Calculated properties

intermetallic IrCuZnAl (I-4m2)
functional: DFT-PBEsol
unit cell volume: 104.5 Å³
number of formula units Z: 2

MgTiO2 (C2)
functional: r2SCAN+U
unit cell volume (Z = 12): 482.9 Å³

TaNbB2 (Pmc21)
functional: DFT-PBE
unit cell volume: 91.44 Å³
number of formula units Z: 2

MnW₆O₁₂ (manganese tungsten oxide) (R-3)
functional: r2SCANh
unit cell volume (hexagonal axes, 57 atoms): 688.6 Å³

TiSi3O8 (P3m1)
functional: DFT-PBEsol
unit cell volume: 224.5 Å³
number of formula units Z: 1

RbPb2Cl5 (P21/c)
functional: r2SCAN+D3
unit cell volume: 893.8 Å³
number of formula units Z: 4

MgS (R3m)
functional: PET-OMat-S (machine-learned potential)
unit cell volume (hexagonal axes): 415.6 Å³
number of atoms in the cell: 18
volume per atom: 23.09 Å³

GeSiO₄ (P2₁/c)
functional: SevenNet-l3i5+D3(BJ) (machine-learned potential)
unit cell volume: 103.8 Å³
number of formula units Z: 2
volume per atom: 8.648 Å³

Ba₂P (barium phosphide) (Fd-3m)
functional: DFT-PBEsol
unit cell volume (48 atoms): 2252 Å³
volume per atom: 46.92 Å³

intermetallic Hf₃Pt₂NiAl₃ (P-62m)
functional: MS-PBEl
unit cell volume: 149.9 Å³
number of atoms in the cell: 9

intermetallic MoCu₂Co (Cmcm)
functional: DFT-PBEsol
unit cell volume: 192.6 Å³
number of atoms in the cell: 16

PbGeSi₄N₈ (I-4)
functional: PET-OMat-S (machine-learned potential)
unit cell volume: 314.5 Å³
number of formula units Z: 2

Mn₄NiSi₅ (manganese nickel silicide) (P2₁2₁2₁)
functional: DFT-r2SCAN
unit cell volume: 462.0 Å³
number of atoms in the cell: 40

HgCdS₂ (mercury cadmium sulfide) (Pmn2₁)
functional: r2SCAN+rVV10
unit cell volume: 196.6 Å³
number of formula units Z: 2
volume per atom: 24.57 Å³

La2ZnGa (Pmm2)
functional: DFT-PBEsol
unit cell volume (Z = 1): 97.73 Å³
volume per atom: 24.43 Å³

intermetallic InGaBi₂ (P3m1)
functional: DFT-PBE
unit cell volume: 146.8 Å³
number of formula units Z: 1

Ti₄MoC₄ (titanium molybdenum carbide) (I4/m)
functional: DFT-r2SCAN
unit cell volume (Z = 2): 200.9 Å³
volume per atom: 11.16 Å³

VS₃ (vanadium sulfide) (P-1)
functional: rev-vdW-DF2
unit cell volume (16 atoms): 275.5 Å³

1T-TiS₂ (P-3m1)
functional: revPBE
remark: it relaxed far from the starting structure
unit cell volume: 87.48 Å³
number of formula units Z: 1

MgZnO₂ (magnesium zinc oxide) (P3m1)
functional: DFT-PBE
unit cell volume (12 atoms): 147.2 Å³

ThPuBr₅ (thorium plutonium bromide) (P2₁/m)
functional: r2SCAN+rVV10
unit cell volume: 419.7 Å³
number of atoms in the cell: 14

intermetallic Ta₂NiRu (Cmcm)
functional: DFT-r2SCAN
unit cell volume (16 atoms): 240.0 Å³

intermetallic MgTiCu₄In₂ (P4/mmm)
functional: PET-OMat-S (machine-learned potential)
unit cell volume (Z = 1): 124.9 Å³

intermetallic Ta₂V₃Cr (R-3m)
functional: MS-PBEl
unit cell volume (hexagonal axes): 262.3 Å³
number of formula units Z: 3

YBiSSe₂ (R3m)
functional: DFT (LDA)
unit cell volume (hexagonal axes): 387.2 Å³
number of formula units Z: 3

Al₃GaPAsSb₂ (Amm2)
functional: HSE03
unit cell volume (16 atoms): 405.7 Å³
volume per atom: 25.35 Å³

Sr₂ZrTiO₆ (strontium zirconium titanium oxide) (Pmm2)
functional: rigid-ion Morse (force field)
remark: doubtful
unit cell volume: 133.2 Å³
number of atoms in the cell: 10

La₂BiTe (lanthanum bismuth telluride) (Cmme)
functional: r2SCAN+SOC
unit cell volume (32 atoms): 1137 Å³

YNi2Al3 (Cmcm)
functional: DFT-r2SCAN
unit cell volume (24 atoms): 382.8 Å³
volume per atom: 15.95 Å³

rock-salt SnTe (Fm-3m)
functional: OFR2
unit cell volume: 250.0 Å³
number of formula units Z: 4
volume per atom: 31.25 Å³

α-SnS
functional: DFT (LDA)
unit cell volume: 182.4 Å³
number of formula units Z: 4

Zr12Cu3Ni (I4/mmm)
functional: DFT-r2SCAN
unit cell volume (32 atoms): 642.8 Å³